{"compound": "AlInP₂", "space_group": "P4̄m2", "method": "ensemble Monte Carlo (on r2SCAN's valleys corrected by HSE06)", "electron drift velocity reduction from E_peak to 2E_peak (T = 600 K) [%]": 14, "maximum of the electron velocity–field curve at 600 K [10⁷ cm/s]": 0.844, "E-field to attain 90% of max. electron velocity (600 K) [kV/cm]": 96, "μ_e along the field (Monte Carlo, 600 K) [cm² V⁻¹ s⁻¹]": 120, "mean electron energy ⟨E⟩ (F = 100 kV/cm, T = 600 K) [eV]": 0.160, "mean electron velocity over the first 50 nm of travel (E = 100 kV/cm, T = 600 K) [10⁷ cm/s]": 0.78}